Ti2Se in P63/mmc; r2SCAN+SOC; volume of the conventional unit cell (Z = 2) 105.3 Å³; volume per atom 17.54 Å³
epsilon-Cu3Sn in Pmmn; PET-MAD-S 1.6 (machine-learned potential); unit cell volume (Z = 2) 112.2 Å³
LaPt2B in P6222; DFT (r2SCAN); cell volume (Z = 3) 212.9 Å³
WVSi2 in P4mm; DFT (r2SCAN); volume of the unit cell 53.42 Å³; number of atoms in the cell 4; volume per atom 13.36 Å³
RuPtAl2 in P4/mmm; DFT (r2SCAN); volume of the conventional unit cell 54.42 Å³; number of formula units Z 1
Ti2MoCr3 in P4/mmm; BEEF-vdW; cell volume V 83.08 Å³; number of formula units Z 1; volume per atom 13.85 Å³
Sr2SnS3F2 in Pnma; DFT (r2SCAN); conventional cell volume (Z = 4) 673.3 Å³
In2Te5 (diindium pentatelluride) in C2/m; PET-MAD-S 1.6+D3(BJ) (machine-learned potential); volume of the unit cell (14 atoms) 477.0 Å³